Calculated properties

crystal, space group, system, theory, remark, result
BaNb2O6, Pbam, "N on O's site, site 4h at 0.11 0.8 0.5", r2SCAN with HSE06 band edges, -, number of unpaired electrons in the +2 charge state 1; number of unpaired electrons in the +1 charge state 0.00; number of unpaired electrons in the -1 charge state 0.00
AgCd2GaSe4, I-42m, silver-on-cadmium antisite defect (Ag_Cd), r2SCAN+rVV10 with HSE06 band edges, -, number of unpaired electrons in the 0 charge state 1; number of unpaired electrons in the -1 charge state 0.00
BiGaO6Te, P312, tellurium vacancy (V_Te), r2SCAN with HSE06 band edges, -, number of unpaired electrons in the -1 charge state 1; number of unpaired electrons in the -2 charge state 0.00; number of unpaired electrons in the -5 charge state 1; number of unpaired electrons in the -6 charge state 0.00
C16H14N4O6, P2_1/c, "chlorine-on-oxygen substitution (Cl_O), Wyckoff 4e, x = 0.01, y = 0.25, z = 0.17", r2SCAN+rVV10 with HSE06 band edges, further charges may be stable, number of unpaired electrons in the +1 charge state 0.00; number of unpaired electrons in the 0 charge state 1
Br7Cs2Ge2Rb, C2/m, "bromine vacancy (V_Br), Wyckoff 2b, (x, y, z) = (0, 0.5, 0)", r2SCAN+rVV10 with HSE06 band edges, further charges may be stable, number of unpaired electrons in the +1 charge state 0.00; number of unpaired electrons in the 0 charge state 1; number of unpaired electrons in the -1 charge state 0.00
LiNbO3-type O3TiZn, R3c, cobalt-on-zinc substitution (Co_Zn), r2SCAN with HSE06 band edges, further charges may be stable, number of unpaired electrons in the +3 charge state 2; number of unpaired electrons in the +2 charge state 1; number of unpaired electrons in the +1 charge state 0.00; number of unpaired electrons in the 0 charge state 3; number of unpaired electrons in the -1 charge state 2
BaC2MgO6, R-3, magnesium-on-barium antisite defect (Mg_Ba), r2SCAN with HSE06 band edges, further charges may be stable, number of unpaired electrons in the +1 charge state 1; number of unpaired electrons in the 0 charge state 0.00
BiO6VZn2, P-1, "oxygen vacancy (Vac_O), atomic position 2i: 0.44, 0.62, 0.19", r2SCAN with HSE06 band edges, -, number of unpaired electrons in the +2 charge state 0.00; number of unpaired electrons in the +1 charge state 1; number of unpaired electrons in the 0 charge state 0.00
hexagonal F3MgRb, -, "scandium-on-magnesium substitution (Sc_Mg), 2a site at (0, 0, 0)", r2SCAN with HSE06 band edges, further charges may be stable, number of unpaired electrons in the +1 charge state 0.00; number of unpaired electrons in the 0 charge state 1
AgC6F5, Cmcm, hydrogen in an interstitial position (H_i), r2SCAN+rVV10 with HSE06 band edges, -, number of unpaired electrons in the +1 charge state 0.00; number of unpaired electrons in the 0 charge state 1; number of unpaired electrons in the -1 charge state 0.00
MgNa4O6Te, C2, lithium-on-magnesium substitution (Li_Mg), r2SCAN with HSE06 band edges, further charges may be stable, number of unpaired electrons in the 0 charge state 1; number of unpaired electrons in the -1 charge state 0.00
ScSe3Si, R-3, arsenic-on-selenium substitution (As_Se), r2SCAN+rVV10 with HSE06 band edges, -, number of unpaired electrons in the +1 charge state 0.00; number of unpaired electrons in the 0 charge state 1; number of unpaired electrons in the -1 charge state 0.00
AgAlHg2Te4, I-42m, silver-on-mercury antisite defect (Ag_Hg), r2SCAN+rVV10 with HSE06 band edges, -, number of unpaired electrons in the 0 charge state 1; number of unpaired electrons in the -1 charge state 0.00
ClF6Na3Sn2, R-3c, hydrogen in an interstitial position (H_i), r2SCAN with HSE06 band edges, -, number of unpaired electrons in the +1 charge state 0.00; number of unpaired electrons in the 0 charge state 1; number of unpaired electrons in the -1 charge state 0.00
B2CaO6Si, R-3, calcium vacancy (V_Ca), r2SCAN with HSE06 band edges, -, number of unpaired electrons in the +4 charge state 0.00; number of unpaired electrons in the +3 charge state 1; number of unpaired electrons in the +2 charge state 0.00; number of unpaired electrons in the -1 charge state 1; number of unpaired electrons in the -2 charge state 0.00
akimotoite (MgSiO3), R-3, Al on Mg's site, r2SCAN with HSE06 band edges, further charges may be stable, number of unpaired electrons in the +1 charge state 0.00; number of unpaired electrons in the 0 charge state 1
AgCuS, Pnma, sulfur self-interstitial (S_i), r2SCAN with HSE06 band edges, -, number of unpaired electrons in the 0 charge state 0.00; number of unpaired electrons in the -1 charge state 1; number of unpaired electrons in the -2 charge state 0.00
BaLa2O5Pt, P4/mbm, lanthanum-on-platinum antisite defect (La_Pt), r2SCAN with HSE06 band edges, further charges may be stable, number of unpaired electrons in the +1 charge state 0.00; number of unpaired electrons in the 0 charge state 1
chalcopyrite As2SiZn, -, silicon-on-zinc antisite defect (Si_Zn), r2SCAN with HSE06 band edges, -, number of unpaired electrons in the +2 charge state 0.00; number of unpaired electrons in the +1 charge state 1; number of unpaired electrons in the 0 charge state 0.00
O3SnTi, P2_1/m, "oxygen vacancy (V_O), Wyckoff 2e, x = 0.81, y = 0.25, z = 0.33", r2SCAN+rVV10 with HSE06 band edges, -, number of unpaired electrons in the +2 charge state 0.00; number of unpaired electrons in the +1 charge state 1; number of unpaired electrons in the 0 charge state 0.00; number of unpaired electrons in the -1 charge state 1; number of unpaired electrons in the -2 charge state 0.00
I3Re, P2_1/m, "selenium-on-iodine substitution (Se_I), Wyckoff 2e, x = 0.46, y = 0.25, z = 0.56", r2SCAN+rVV10 with HSE06 band edges, -, number of unpaired electrons in the 0 charge state 1; number of unpaired electrons in the -1 charge state 0.00
ordered CuGa0.5Al0.5Te2, I-4, gallium vacancy (V_Ga), r2SCAN+rVV10 with HSE06 band edges, further charges may be stable, number of unpaired electrons in the 0 charge state 1; number of unpaired electrons in the -2 charge state 1; number of unpaired electrons in the -3 charge state 0.00
kesterite Ag2GeSe4Zn, -, germanium vacancy (V_Ge), r2SCAN with HSE06 band edges, further charges may be stable, number of unpaired electrons in the +2 charge state 0.00; number of unpaired electrons in the +1 charge state 1; number of unpaired electrons in the 0 charge state 0.00; number of unpaired electrons in the -1 charge state 1; number of unpaired electrons in the -2 charge state 2
tetragonal As2O5, -, "nitrogen-on-oxygen substitution (N_O), Wyckoff 8b, (x, y, z) = (0.02, 0.76, 0.67)", r2SCAN with HSE06 band edges, -, number of unpaired electrons in the +3 charge state 0.00; number of unpaired electrons in the 0 charge state 1; number of unpaired electrons in the -1 charge state 0.00
2-MnP4, -, "phosphorus vacancy (V_P), atomic position 2i: 0.3, 0.65, 0.42", r2SCAN with HSE06 band edges, further charges may be stable, number of unpaired electrons in the 0 charge state 1; number of unpaired electrons in the -2 charge state 1; number of unpaired electrons in the -3 charge state 2
SrCaSe2, P4/nmm, "N on Se's site, site 2c at 0.25 0.25 0.87", r2SCAN+rVV10 with HSE06 band edges, further charges may be stable, number of unpaired electrons in the +2 charge state 1; number of unpaired electrons in the 0 charge state 1; number of unpaired electrons in the -1 charge state 0.00
tungstenite (S2W), P6_3/mmc, sodium-on-tungsten substitution (Na_W), r2SCAN+rVV10 with HSE06 band edges, further charges may be stable, number of unpaired electrons in the 0 charge state 1; number of unpaired electrons in the -2 charge state 1
Lu2O2(O2), C2/m, "C on O's site, site 4i at 0.4 0 0.55", r2SCAN with HSE06 band edges, -, number of unpaired electrons in the +2 charge state 0.00; number of unpaired electrons in the -1 charge state 1; number of unpaired electrons in the -2 charge state 0.00
stannite-type Cu2GeS4Zn, -, zinc-on-germanium antisite defect (Zn_Ge), r2SCAN with HSE06 band edges, further charges may be stable, number of unpaired electrons in the -1 charge state 1; number of unpaired electrons in the -2 charge state 0.00
LiSi2N3, Cmc21, N on Si's site, r2SCAN with HSE06 band edges, -, number of unpaired electrons in the +1 charge state 0.00; number of unpaired electrons in the 0 charge state 1; number of unpaired electrons in the -1 charge state 0.00; number of unpaired electrons in the -2 charge state 1; number of unpaired electrons in the -3 charge state 0.00
O11P2W2, Pnma, copper in an interstitial position (Cu_i), r2SCAN with HSE06 band edges, further charges may be stable, number of unpaired electrons in the +2 charge state 1; number of unpaired electrons in the +1 charge state 0.00; number of unpaired electrons in the 0 charge state 1
Nb2S9, P-1, "chlorine-on-sulfur substitution (Cl_S), atomic position 2i: 0.4, 0.09, 0.21", r2SCAN+rVV10 with HSE06 band edges, -, number of unpaired electrons in the 0 charge state 1; number of unpaired electrons in the -1 charge state 0.00